AgAuSn₈ in C222, no. 21 by DFT (r2SCAN) -> volume of the conventional unit cell (20 atoms) 512.6 Å³
HfRhNiCu in Pmmm, no. 47 by DFT (r2SCAN) -> conventional cell volume 55.23 Å³, number of atoms in the cell 4, volume per atom 13.81 Å³
RuNF₂ in P2₁/c, no. 14 by r²SCAN+rVV10 -> unit cell volume (Z = 8) 357.8 Å³
Sn3Si2 in I41/amd by HISS -> cell volume V 559.1 Å³, number of formula units Z 4
Ba₂CoAl in R3m, no. 160 by hybrid DFT (HSE06) -> unit cell volume (hexagonal axes) 430.7 Å³, number of atoms in the cell 12
L12 Fe₃Al in Pm-3m, no. 221 by DFT (r2SCAN) -> unit-cell volume (4 atoms) 48.36 Å³, volume per atom 12.09 Å³
Rb₂AuCuTe₂ in C2/m, no. 12 by PET-OMat-S+D3(BJ) (machine-learned potential) -> volume of the unit cell 447.6 Å³, number of atoms in the cell 12
K₄Pd₃AuPb₄ in C222, no. 21 by DFT-PBEsol -> cell volume V (Z = 2) 614.5 Å³
ThAl₄C₄ in I4/m, no. 87 by DFT (r2SCAN) -> volume of the unit cell (18 atoms) 225.0 Å³
Zr₄CB₃ in P2/m, no. 10 by DFT-PBEsol -> unit cell volume 111.1 Å³, number of atoms in the cell 8
LaPt3B in P4mm by PET-OMAD-S (machine-learned potential) -> unit cell volume (5 atoms) 82.40 Å³, volume per atom 16.48 Å³
ZrSnS₄ in P2/m, no. 10 by PBE+D3(BJ) -> volume of the unit cell (6 atoms) 133.1 Å³
Li4CdZnIn4Se4S6 in P21/m by DFT (r2SCAN) -> volume of the unit cell (40 atoms) 966.8 Å³, volume per atom 24.17 Å³
MnCr₂O₈ in P-1, no. 2 by r²SCAN+U -> volume of the unit cell (Z = 1) 149.2 Å³
Sc₆Co₂In in Immm, no. 71 by DFT (r2SCAN) -> volume of the unit cell (36 atoms) 731.9 Å³
LaYIrO₅ in Pmmn, no. 59 by DFT (r2SCAN) -> unit cell volume 233.4 Å³, number of atoms in the cell 16
Au₃N in Pm-3m, no. 221 by hybrid DFT (HSE06) -> unit cell volume (Z = 1) 78.40 Å³
MgTe in C2/m by r²SCAN+D3(BJ) -> cell volume (Z = 4) 262.4 Å³
Cu₃P in Pm-3m, no. 221 by DFT-PBEsol -> cell volume 80.47 Å³, number of formula units Z 1
In₆PAs₃Sb₂ in Cm, no. 8 by PET-OMAD-S (machine-learned potential) -> cell volume (Z = 2) 585.2 Å³, volume per atom 24.38 Å³
Tm₂Ni₃B₆ in Cmmm, no. 65 by DFT (r2SCAN) -> cell volume V (Z = 2) 223.7 Å³, volume per atom 10.17 Å³
Cu₄Cl₃Br in P3m1, no. 156 by DFT-PBEsol -> volume of the unit cell 154.0 Å³, number of formula units Z 1, volume per atom 19.25 Å³
Hf₃ZrMo₆Cr₂ in R3m, no. 160 by MACE-MPA-0 (machine-learned potential) -> volume of the conventional unit cell (hexagonal axes, 36 atoms) 622.6 Å³, volume per atom 17.30 Å³
CrMnZn in Imm2, no. 44 by DFT (r2SCAN) -> unit cell volume (Z = 2) 85.44 Å³